Simulation summary

At the r2SCAN level, Sc₃Y₂Ga₂N₇ (space group R3m) ((0001) in-plane biaxial strain of +1.2%) shows a hole effective mass (harmonic mean over directions) of 0.565 m0, a total energy per atom referenced to zero strain of 4.502 meV/atom and a mean in-plane normal stress in the tension-positive convention of 5.240 GPa.
At the r2SCAN level, MgRu₅Al₆ (space group Immm) shows a Ru-4d N(E_F) per eV per Ru atom of 0.34 and an Al-3p N(E_F) per eV per Al atom of 0.11.
At the r2SCAN level, the (110) surface plane of Cu3Au-type MnZn₃ (outermost layer a half-occupied layer of Zn, subsurface MnZn) shows a site-projected magnetic moment of the outermost Mn atoms of 3.92 μ_B.
According to r2SCAN+rVV10, Cs2TcBrCl5 (space group I4mm) has a mean local plus induced spin moment per Tc atom of 3 μ_B.